Al6CuRu2 (C2/c) by OFR2 -> density of states N(E) averaged over approximately EF ± 0.4 eV 0.475 states/eV per atom
magnesium thiogallate (MgGa2S4) (I-4) by DFT (r2SCAN) -> powder d_eff 9.67 pm/V, maximum second-order NLO coefficient d for co-polarized fundamental and SH waves 13.2 pm/V, nonlinear optical Miller delta δM 0.173 pm/V
Ge2InY5 (I4/mcm) by DFT (r2SCAN) -> nearest-neighbour Y–Ge distance 2.90 angstrom, nearest-neighbour Y–In distance 3.33 angstrom
C6H6ClCuNO3 (P-1) by r2SCAN+rVV10 -> C11 35.2 GPa, C12 18.1 GPa, C13 20.3 GPa, C22 85.9 GPa, C23 57.0 GPa, C33 54.7 GPa
PRh4Sn3 (Pm), tin-119 Mössbauer spectra by DFT (r2SCAN) -> mean IS (vs. CaSnO3 or SnO2) 1.75 mm/s
lanthanum(III) molybdate (La2Mo3O12) (P-42_1m) by DFT (r2SCAN) -> bulk modulus 52 GPa
NiSb2Y5 (Pnma) by r2SCAN+rVV10 -> net μ_spin (SOC) 1.12 μB per formula unit
Ga5Mn2 (P4/mbm) by r2SCAN+DMFT at 600 K with a fixed double counting, paramagnetic -> band gap of the paramagnetic state from DMFT 0.0 eV, largest single-axis instantaneous local moment from dynamical mean-field theory 2.78 μ_B, DMFT persistent local moment 2.19 μ_B